Calculated properties

[r2SCAN+rVV10] KPtPS4 [I4/mcm]: number of electrons in occupied 3p states per K atom = 6.0, band center ε_3p − E_VBM of occupied K states = -13.23 eV, number of electrons in occupied 5d states per Pt atom = 8.7, band center ε_5d − E_VBM of occupied Pt states = -2.25 eV, number of electrons in occupied 3p states per P atom = 2.8, number of electrons in occupied 3p states per S atom = 4.6
[r²SCAN] Ba2In7Ga [P-4m2]: number of electrons in occupied 4s states per Ga atom = 1.3, band center ε_4s − EF of occupied Ga states = -5.76 eV, number of electrons in occupied 4p states per Ga atom = 2.1, band center ε_4p − EF of occupied Ga states = -2.83 eV
[r2SCAN+rVV10] CoSc6Te5 [C2/m]: number of electrons in occupied 3d states per Co atom = 7.9, band center ε_3d − EF of occupied Co states = -1.98 eV, number of electrons in occupied 3d states per Sc atom = 1.9, band center ε_3d − EF of occupied Sc states = -2.22 eV, number of electrons in occupied 5s states per Te atom = 1.7, band center ε_5s − EF of occupied Te states = -12.06 eV
[r²SCAN] Sc2Co2Si2C [C2/m]: number of electrons in occupied 3d states per Sc atom = 1.9, band center ε_3d − EF of occupied Sc states = -2.59 eV, number of electrons in occupied 3d states per Co atom = 7.9, band center ε_3d − EF of occupied Co states = -2.69 eV, number of electrons in occupied 3p states per Si atom = 3.1, band center ε_3p − EF of occupied Si states = -3.78 eV
[r2SCAN+U] CrNbVO6 [P42nm]: number of electrons in occupied 3d states per Cr atom = 4.0, band center ε_3d − E_VBM of occupied Cr states = -2.45 eV, number of electrons in occupied 4d states per Nb atom = 2.4, band center ε_4d − E_VBM of occupied Nb states = -4.93 eV, number of electrons in occupied 3d states per V atom = 2.9, band center ε_3d − E_VBM of occupied V states = -3.27 eV
[r2SCAN+rVV10] CsLiPuS3 [P21/m]: number of electrons in occupied 5p states per Cs atom = 6.0, band center ε_5p − E_VBM of occupied Cs states = -7.86 eV, number of electrons in occupied 6d states per Pu atom = 2.4, number of electrons in occupied 5f states per Pu atom = 5.0, band center ε_5f − E_VBM of occupied Pu states = -1.28 eV, number of electrons in occupied 3p states per S atom = 4.7
[r²SCAN] Ta2VSb [Ama2]: number of electrons in occupied 5p states per Sb atom = 3.5, band center ε_5p − EF of occupied Sb states = -4.64 eV
[r²SCAN] YPdBi [P63mc]: number of electrons in occupied 6p states per Bi atom = 3.7, band center ε_6p − EF of occupied Bi states = -3.62 eV
[r²SCAN] LaNiRhSnAs [P4/nmm]: number of electrons in occupied 4s states per As atom = 1.6, band center ε_4s − EF of occupied As states = -11.45 eV, number of electrons in occupied 4p states per As atom = 3.6, band center ε_4p − EF of occupied As states = -3.85 eV
[r2SCAN+rVV10] C8H4N8Tl2 [C2/c]: number of electrons in occupied 6s states per Tl atom = 1.9, band center ε_6s − E_VBM of occupied Tl states = -3.10 eV, number of electrons in occupied 6p states per Tl atom = 0.6, band center ε_6p − E_VBM of occupied Tl states = -3.67 eV, number of electrons in occupied 2p states per C atom = 2.8, band center ε_2p − E_VBM of occupied C states = -5.00 eV
[r²SCAN] AgAlSnS4 [I-4]: number of electrons in occupied 4d states per Ag atom = 9.8, band center ε_4d − E_VBM of occupied Ag states = -2.42 eV, number of electrons in occupied 3p states per Al atom = 1.6, number of electrons in occupied 5s states per Sn atom = 1.2, band center ε_5s − E_VBM of occupied Sn states = -8.20 eV, number of electrons in occupied 5p states per Sn atom = 1.9
[r²SCAN] BaCaMgZn [F-43m]: number of electrons in occupied 5p states per Ba atom = 6.0, band center ε_5p − EF of occupied Ba states = -13.76 eV, number of electrons in occupied 3d states per Zn atom = 10, band center ε_3d − EF of occupied Zn states = -7.03 eV
[r²SCAN] CeAuSn [P63mc]: number of electrons in occupied 5s states per Sn atom = 1.4, band center ε_5s − E_VBM of occupied Sn states = -7.75 eV, number of electrons in occupied 5p states per Sn atom = 3.0, band center ε_5p − E_VBM of occupied Sn states = -2.58 eV
[r2SCAN+U] Rb3U2O7 [Cmcm]: number of electrons in occupied 4p states per Rb atom = 5.9, band center ε_4p − E_VBM of occupied Rb states = -10.21 eV, number of electrons in occupied 6d states per U atom = 1.7, band center ε_6d − E_VBM of occupied U states = -3.85 eV, number of electrons in occupied 5f states per U atom = 2.5, band center ε_5f − E_VBM of occupied U states = -2.19 eV
[r²SCAN] TiNiAu2 [Pmmn]: number of electrons in occupied 3d states per Ti atom = 2.9, band center ε_3d − EF of occupied Ti states = -2.38 eV, number of electrons in occupied 3d states per Ni atom = 8.9, band center ε_3d − EF of occupied Ni states = -1.62 eV, number of electrons in occupied 5d states per Au atom = 9.6, band center ε_5d − EF of occupied Au states = -5.44 eV
[r²SCAN] HfGe2 (hafnium digermanide) [Fddd]: number of electrons in occupied 5d states per Hf atom = 3.2, band center ε_5d − EF of occupied Hf states = -2.55 eV, number of electrons in occupied 4s states per Ge atom = 1.4, band center ε_4s − EF of occupied Ge states = -8.47 eV, number of electrons in occupied 4p states per Ge atom = 2.7, band center ε_4p − EF of occupied Ge states = -3.45 eV
[r²SCAN] Y2Ni2Pt5Cu [P4/mbm]: number of electrons in occupied 3d states per Cu atom = 9.7, band center ε_3d − EF of occupied Cu states = -2.40 eV
[r2SCAN+U+rVV10] Cs2MnAuBr6 [I4/mmm]: number of electrons in occupied 5p states per Cs atom = 6.0, band center ε_5p − E_VBM of occupied Cs states = -7.33 eV, number of electrons in occupied 3d states per Mn atom = 5.2, band center ε_3d − E_VBM of occupied Mn states = -3.87 eV, number of electrons in occupied 5d states per Au atom = 9.5, band center ε_5d − E_VBM of occupied Au states = -3.20 eV
[r²SCAN] Mn2Pd9Bi [P4/mmm]: number of electrons in occupied 6p states per Bi atom = 2.9, band center ε_6p − EF of occupied Bi states = -4.61 eV
[r2SCAN+rVV10] Y2ScZrSb2 [Immm]: number of electrons in occupied 4d states per Y atom = 2.2, band center ε_4d − EF of occupied Y states = -1.84 eV, number of electrons in occupied 3d states per Sc atom = 1.9, band center ε_3d − EF of occupied Sc states = -1.53 eV, number of electrons in occupied 4d states per Zr atom = 3.2, band center ε_4d − EF of occupied Zr states = -1.53 eV
[r²SCAN] HfCo4Si2 [P42/mnm]: number of electrons in occupied 5d states per Hf atom = 3.3, band center ε_5d − EF of occupied Hf states = -2.99 eV, number of electrons in occupied 3d states per Co atom = 7.8, band center ε_3d − EF of occupied Co states = -2.59 eV, number of electrons in occupied 3p states per Si atom = 3.2, band center ε_3p − EF of occupied Si states = -4.26 eV
[r²SCAN] Bi3InO7 [C2221]: number of electrons in occupied 5p states per In atom = 0.7, band center ε_5p − E_VBM of occupied In states = -3.92 eV, number of electrons in occupied 2p states per O atom = 4.9, band center ε_2p − E_VBM of occupied O states = -3.06 eV
[r²SCAN] TiV2Al3 [Cmmm]: number of electrons in occupied 3d states per Ti atom = 3.0, band center ε_3d − EF of occupied Ti states = -1.67 eV, number of electrons in occupied 3d states per V atom = 3.9, band center ε_3d − EF of occupied V states = -1.78 eV, number of electrons in occupied 3p states per Al atom = 2.4, band center ε_3p − EF of occupied Al states = -3.43 eV
[r²SCAN] Ti4C2SbSe [P-6m2]: number of electrons in occupied 3d states per Ti atom = 2.9, band center ε_3d − EF of occupied Ti states = -2.79 eV, number of electrons in occupied 2p states per C atom = 3.4, band center ε_2p − EF of occupied C states = -3.61 eV, number of electrons in occupied 5s states per Sb atom = 1.6, band center ε_5s − EF of occupied Sb states = -10.09 eV